Calculated properties

Compound & Symmetry & Case & Functional & Remark & Result \\
\hline
β-thallium tellurite & - & V$_{\mathrm{O}}$, site 4e at 0.41 0.7 0.3 & HSE06 & further charges may be stable & (2+/0) defect level above the top of the valence band 1.63 eV; (2+/0) defect level below the bottom of the conduction band 1.46 eV \\
CdGa$_{4}$As$_{4}$Se & R3m, No. 160 & Mg$_{\mathrm{Ga}}$, site 3a at 0 0 0.2 & HSE06 & - & (0/-) defect level above the top of the valence band 0.04 eV; (0/-) defect level below the bottom of the conduction band 1.07 eV \\
strontium chromate (SrCrO$_{4}$) & I4$_{1}$/a, No. 88 & F$_{\mathrm{O}}$ & r2SCAN with HSE06 band edges & further charges may be stable & (+/0) defect level above the top of the valence band 2.37 eV; (+/0) defect level below the bottom of the conduction band 1.48 eV \\
diopside (calcium magnesium metasilicate) & - & N$_{\mathrm{O}}$, site 8f at 0.15 0.02 0.0 & HSE06 & - & (3+/2+) defect level above the top of the valence band 0.25 eV; (3+/2+) defect level below the bottom of the conduction band 6.76 eV; (2+/+) defect level above the top of the valence band 0.93 eV; (2+/+) defect level below the bottom of the conduction band 6.08 eV; (+/0) defect level above the top of the valence band 1.33 eV; (+/0) defect level below the bottom of the conduction band 5.68 eV \\
NaPrTe$_{2}$ & Fd-3m, No. 227 & V$_{\mathrm{Na}}$ & r2SCAN+rVV10 with HSE06 band edges & further charges may be stable; 4f levels left out & (0/-) defect level above the top of the valence band 0.05 eV; (0/-) defect level below the bottom of the conduction band 1.58 eV \\
Na3Tm2InSe6 & C2/m & Mg on Na's site, site 4g at 0 0.33 0 & r2SCAN+rVV10 with HSE06 band edges & 4f levels left out & (+/0) defect level above the top of the valence band 2.16 eV; (+/0) defect level below the bottom of the conduction band 0.04 eV \\
BaLaAgSe$_{2}$S & Cmcm, No. 63 & Sr$_{\mathrm{Ag}}$ & HSE06 & - & (+/0) defect level above the top of the valence band 2.26 eV; (+/0) defect level below the bottom of the conduction band 0.05 eV \\
Cu2HgSiTeS3 & Cm & Cr on Cu's site & r2SCAN with HSE06 band edges & - & (+/0) defect level above the top of the valence band 0.95 eV; (+/0) defect level below the bottom of the conduction band 0.26 eV; (0/-) defect level above the top of the valence band 1.07 eV; (0/-) defect level below the bottom of the conduction band 0.14 eV \\
wurtzite AlN & P63mc & W on Al's site & r2SCAN with HSE06 band edges & - & (3+/2+) defect level above the top of the valence band 1.77 eV; (3+/2+) defect level below the bottom of the conduction band 3.83 eV; (2+/+) defect level above the top of the valence band 2.35 eV; (2+/+) defect level below the bottom of the conduction band 3.25 eV; (+/0) defect level above the top of the valence band 4.21 eV; (+/0) defect level below the bottom of the conduction band 1.39 eV \\
Ba$_{3}$MgSb$_{2}$O$_{9}$ & P6$_{3}$/mmc, No. 194 & K$_{\mathrm{Ba}}$, site 4f at 1/3 2/3 0.09 & r2SCAN with HSE06 band edges & further charges may be stable & (0/-) defect level above the top of the valence band 0.78 eV; (0/-) defect level below the bottom of the conduction band 4.04 eV \\
wurtzite gallium nitride & - & (C$_{\mathrm{N}}$–Sc$_{\mathrm{Ga}}$) defect complex & HSE06 & - & (3+/0) defect level above the top of the valence band 0.22 eV; (3+/0) defect level below the bottom of the conduction band 2.98 eV; (0/-) defect level above the top of the valence band 1.42 eV; (0/-) defect level below the bottom of the conduction band 1.78 eV \\
KTaS$_{5}$ & P2$_{1}$/c, No. 14 & H$_{\mathrm{i}}$ & HSE06 & - & (+/-) defect level above the top of the valence band 1.15 eV; (+/-) defect level below the bottom of the conduction band 1.28 eV \\
Mg$_{2}$Al$_{2}$Se$_{5}$ & P-3m1, No. 164 & Mn$_{\mathrm{Mg}}$ & r2SCAN+rVV10 with HSE06 band edges & - & (2+/+) defect level above the top of the valence band 0.21 eV; (2+/+) defect level below the bottom of the conduction band 1.92 eV; (+/0) defect level above the top of the valence band 0.56 eV; (+/0) defect level below the bottom of the conduction band 1.57 eV \\
Ba$_{13}$Sn$_{8}$Si$_{6}$As$_{22}$ & I-42m, No. 121 & H$_{\mathrm{i}}$ & HSE06 & - & (+/-) defect level above the top of the valence band 0.80 eV; (+/-) defect level below the bottom of the conduction band 0.38 eV \\
CsTa3O6(SeO3)2 & P-3m1 & O_i defect & HSE06 & - & (2+/+) defect level above the top of the valence band 1.55 eV; (2+/+) defect level below the bottom of the conduction band 2.60 eV; (+/0) defect level above the top of the valence band 1.73 eV; (+/0) defect level below the bottom of the conduction band 2.42 eV; (0/2-) defect level above the top of the valence band 2.42 eV; (0/2-) defect level below the bottom of the conduction band 1.73 eV \\
sodium thioarsenite (Na$_{3}$AsS$_{3}$) & P2$_{1}$3, No. 198 & H$_{\mathrm{i}}$ & r2SCAN with HSE06 band edges & - & (+/0) defect level above the top of the valence band 1.70 eV; (+/0) defect level below the bottom of the conduction band 1.73 eV; (0/-) defect level above the top of the valence band 1.95 eV; (0/-) defect level below the bottom of the conduction band 1.49 eV \\
BaYCuTe$_{3}$ & Cmcm, No. 63 & K$_{\mathrm{Ba}}$ & r2SCAN+rVV10 with HSE06 band edges & - & (0/-) defect level above the top of the valence band 0.02 eV; (0/-) defect level below the bottom of the conduction band 1.14 eV \\
Ba$_{2}$MgBiSb & Cmc2$_{1}$, No. 36 & C$_{\mathrm{Bi}}$ & HSE06 & - & (0/-) defect level above the top of the valence band 0.68 eV; (0/-) defect level below the bottom of the conduction band 0.52 eV \\
lithium aluminum nitride (Li$_{3}$AlN$_{2}$) & Ia-3, No. 206 & Mg$_{\mathrm{Al}}$ & r2SCAN with HSE06 band edges & further charges may be stable & (0/-) defect level above the top of the valence band 0.97 eV; (0/-) defect level below the bottom of the conduction band 3.18 eV \\
sulvanite-type copper tantalum sulfide & P-43m, No. 215 & H$_{\mathrm{i}}$ & DD-RSH-CAM & - & (+/0) defect level above the top of the valence band 2.06 eV; (+/0) defect level below the bottom of the conduction band 1.54 eV; (0/-) defect level above the top of the valence band 2.09 eV; (0/-) defect level below the bottom of the conduction band 1.51 eV \\
ordered Cd$_{0.25}$Zn$_{0.75}$Te & P-43m, No. 215 & V$_{\mathrm{Zn}}$ & r2SCAN+rVV10 with HSE06 band edges & further charges may be stable & (-/2-) defect level above the top of the valence band 0.59 eV; (-/2-) defect level below the bottom of the conduction band 1.45 eV \\
Bi5O7(NO3) & P21/c & Pb on Bi's site, site 4e at 0.3 0.56 0.41 & HSE06 & - & (3+/2+) defect level above the top of the valence band 0.25 eV; (3+/2+) defect level below the bottom of the conduction band 3.66 eV \\
Mg2VN3 & Cmc21 & Mo on V's site & r2SCAN with HSE06 band edges & further charges may be stable & (+/0) defect level above the top of the valence band 2.42 eV; (+/0) defect level below the bottom of the conduction band 0.63 eV \\
zinc-blende Si$_{0.5}$Ge$_{0.5}$ & - & (Sb$_{\mathrm{Si}}$–V$_{\mathrm{Ge}}$) defect complex, an ordered alloy & r²SCAN & Sb_Si–v_Ge(+1) can rearrange into a lower defect; Sb_Si–v_Ge(0) can rearrange into a lower defect; Sb_Si–v_Ge can rearrange into a lower defect; at or just beyond a band edge in HSE06 & (+/0) defect level above the top of the valence band -0.06 eV \\
disilicon dinitride oxide (Si$_{2}$N$_{2}$O) & Cmc2$_{1}$, No. 36 & (B$_{\mathrm{Si}}$–H$_{\mathrm{i}}$) defect complex & r²SCAN & B_Si–H_i(-2) is lower with its parts further apart & (0/2-) defect level above the top of the valence band 4.21 eV \\
CdSiAsP & I212121 & Nb on Si's site & DD-RSH-CAM & - & (+/0) defect level above the top of the valence band 0.61 eV; (+/0) defect level below the bottom of the conduction band 1.23 eV; (0/-) defect level above the top of the valence band 1.42 eV; (0/-) defect level below the bottom of the conduction band 0.42 eV \\
M-YTaO4 & C2/c & interstitial Y & HSE06 & further charges may be stable & (3+/2+) defect level above the top of the valence band 3.80 eV; (3+/2+) defect level below the bottom of the conduction band 1.91 eV; (2+/+) defect level above the top of the valence band 4.20 eV; (2+/+) defect level below the bottom of the conduction band 1.52 eV \\
ordered Hf$_{0.5}$Zr$_{0.5}$O$_{2}$ & Pc, No. 7 & (Al$_{\mathrm{Zr}}$–Y$_{\mathrm{Zr}}$) defect complex, an ordered alloy & PBE0 & the host may rearrange around Al_Zr–Y_Zr(+1) & (+/0) defect level above the top of the valence band 0.90 eV \\
non-crystalline O$_{0.6667}$Te$_{0.3333}$ & - & Mo$_{\mathrm{Te}}$, mean over sites & HSE06 & this method failed its lab check; a learned potential made the glass & (2+/0) defect level above the top of the valence band 2.28 eV; (2+/0) defect level below the bottom of the conduction band 1.64 eV; (+/-) defect level above the top of the valence band 2.48 eV; (+/-) defect level below the bottom of the conduction band 1.44 eV; (2+/-) defect level above the top of the valence band 2.41 eV; (2+/-) defect level below the bottom of the conduction band 1.51 eV \\
beta-Ga2O3 & C2/m & In on Ga's site next to Li on Ga's site & r²SCAN & the host may rearrange around In_Ga–Li_Ga(+2); the host may rearrange around In_Ga–Li_Ga(+1) & (2+/+) defect level above the top of the valence band -0.52 eV \\
non-crystalline O$_{0.6}$La$_{0.4}$ & - & O$_{\mathrm{i}}$, mean over sites & HSE06 & this method failed its lab check; a learned potential made the glass & (0/2-) defect level above the top of the valence band 1.58 eV; (0/2-) defect level below the bottom of the conduction band 3.15 eV \\
CaIn$_{2}$F$_{8}$ & C2/m, No. 12 & O$_{\mathrm{F}}$, site 8j at 0.14 0.19 0.32 & HSE06 & further charges may be stable & (3+/2+) defect level above the top of the valence band 1.13 eV; (3+/2+) defect level below the bottom of the conduction band 5.77 eV; (2+/+) defect level above the top of the valence band 1.30 eV; (2+/+) defect level below the bottom of the conduction band 5.60 eV; (+/0) defect level above the top of the valence band 2.04 eV; (+/0) defect level below the bottom of the conduction band 4.86 eV \\